DFT results

[hybrid DFT (HSE06)] CdMgS5Zn3 (R3m, No. 160), uniaxial strain ∥ [1-100]: -2%: theoretical Eg (direct) = 2.823 eV
[DFT (r2SCAN)] BaLaCuO4 (I4mm), at 300 K: frequency at 50% cumulative lattice thermal conductivity for 100 nm grains = 72 1/cm, frequency at 90% cumulative lattice thermal conductivity for 100 nm grains = 295 1/cm
[DFT (r2SCAN)] Cu2MgZn6 (Immm, No. 71): reflectivity at 450 nm = 72 %, reflectivity at 550 nm = 70 %, reflectivity at 633 nm = 68 %, reflectivity at 650 nm = 68 %
[DFT (r2SCAN)] (001) Hf2N3Ti2 surface (C2/m, No. 12), t_film = 10.1 Å: density of states within about 0.2 eV of the Fermi energy = 0.476 states/eV per atom
[r2SCAN+rVV10] Hg3PuO2F6 (Cmmm): average net Bader charge per Hg atom = 1.17 e, average net Bader charge per Pu atom = 2.73 e, average net Bader charge per O atom = -0.92 e, average net Bader charge per F atom = -0.73 e
[r2SCAN+rVV10 with HSE06 band edges] C6H5Cl2NaO4S (P21/c), H vacancy, site 4e at 0.26 0.67 0.75, in equilibrium with the phases into which the crystal would decompose: E_form (EF at midgap) = 2.14 eV
[r2SCAN+rVV10] Ba2Se3 (C2/m, No. 12): K0 = 38 GPa
[DFT (r2SCAN)] CP2V5 (Pbam, No. 55): plasma energy ħω_p = 2.52 eV, rms band velocity at the Fermi level = 1.98 ×10⁵ m/s, λ × ρ0 = 17.1 ×10⁻¹⁶ Ω m², lowest Drude plasma frequency = 2.01 eV, maximum plasma frequency = 3.00 eV, resistivity–mean free path product along the best axis = 13.0 ×10⁻¹⁶ Ω m²
[r2SCAN+rVV10] AsP2Ru3Ti3 (P-62m, No. 189): shear modulus μ = 108 GPa, Young's modulus = 279 GPa
[DFT (r2SCAN)] NASICON-type caesium zirconium phosphate: K0 = 114 GPa
[r2SCAN+rVV10] CaSr2Te3 (P-3m1, No. 164): band gap pressure coefficient = -68.2 meV/GPa, theoretical volume deformation potential of the band gap aV = 2.61 eV, theoretical rate of change of the minimum vertical gap with the natural logarithm of volume = 1.71 eV, modulus of hydrostatic compression = 38.2 GPa
[r2SCAN+D4] N6Si2Ta3 (R-3m, No. 166): average volume per atom = 10.5 Å³/atom